Within r2SCAN+rVV10 with HSE06 band edges, Bi2Al4O9(001) on top of SrO(100) is found to have a valence-band offset (film minus the substrate) of -0.0761 eV and a conduction-band offset (film minus the substrate) of -0.991 eV.
R-3c LaAlO3(0001) on Cmc21 Si2N2O(100), fit 3 was studied in r2SCAN+rVV10 with HSE06 band edges, where its valence-band offset (film minus the substrate) equals -0.264 eV and its conduction-band offset (film minus the substrate) equals -1.67 eV.
P-4m2 InGaSb2(001) [zincblende (100)] on F-43m GaSb(100), fit 2 was studied in HSE (remark: not checked against measurements), where its valence-band offset (film minus the substrate) equals 0.09 eV and its conduction-band offset (film minus the substrate) equals -0.44 eV.
Within r2SCAN+rVV10 with HSE06 band edges, K2O(111) on top of Rb2Te(111) is found to have a valence-band offset (film minus the substrate) of 0.17 eV and a conduction-band offset (film minus the substrate) of 0.87 eV.
GaSb(110) on top of RbH(100) was studied in r2SCAN+rVV10 with HSE06 band edges, where its valence-band offset (film minus the substrate) equals 0.246 eV and its conduction-band offset (film minus the substrate) equals -3.04 eV.
Within r2SCAN+rVV10 with HSE06 band edges, RbCl(110) on top of TlCl(110) is found to have a valence-band offset (film minus the substrate) of -1.71 eV and a conduction-band offset (film minus the substrate) of 2.32 eV.
Ba2HfS4(001) on top of cubic GeTe(100) was studied in r2SCAN+rVV10 with HSE06 band edges, where its valence-band offset (film minus the substrate) equals -1.37 eV and its conduction-band offset (film minus the substrate) equals -0.0297 eV.
Within r2SCAN+rVV10 with HSE06 band edges, F-43m CdS(110) on P-3m1 Ba3MgNb2O9(01-11), fit 3 is found to have a valence-band offset (film minus the substrate) of 1.86 eV and a conduction-band offset (film minus the substrate) of -0.284 eV.
CaGa4O7(100) on top of ZnF2(101) was studied in r2SCAN+rVV10 with HSE06 band edges, where its valence-band offset (film minus the substrate) equals 1.78 eV and its conduction-band offset (film minus the substrate) equals 0.11 eV.
F-43m InSb(110) on C2/m Sc2Si2O7(010) was studied in r2SCAN+rVV10 with HSE06 band edges, where its valence-band offset (film minus the substrate) equals 3.84 eV and its conduction-band offset (film minus the substrate) equals -2.46 eV.
Within r2SCAN+rVV10 with HSE06 band edges, BiOF(001) on top of hexagonal MoTe2(0001) is found to have a valence-band offset (film minus the substrate) of -2.36 eV and a conduction-band offset (film minus the substrate) of 0.637 eV.
Within r2SCAN+rVV10 with HSE06 band edges, AlSb(110) on top of Bi2In4S9(001) is found to have a valence-band offset (film minus the substrate) of 0.89 eV.
Within r2SCAN+rVV10 with HSE06 band edges, hexagonal ZnS(10-10) [4H polytype] on top of NaBr(110) is found to have a valence-band offset (film minus the substrate) of 1.19 eV and a conduction-band offset (film minus the substrate) of -0.70 eV.
Within r2SCAN+rVV10 with HSE06 band edges, Pm-3m ScF3(110) on R-3m LaSb5O12(10-14) is found to have a valence-band offset (film minus the substrate) of -2.85 eV and a conduction-band offset (film minus the substrate) of 1.24 eV.
Within r2SCAN+rVV10 with HSE06 band edges, K2Te(111) on top of WSe2(0001) is found to have a valence-band offset (film minus the substrate) of 0.520 eV and a conduction-band offset (film minus the substrate) of 1.89 eV.
Within r2SCAN+rVV10 with HSE06 band edges, Cu2O(110) on top of Sc2Se3(001) is found to have a valence-band offset (film minus the substrate) of -0.16 eV and a conduction-band offset (film minus the substrate) of 0.54 eV.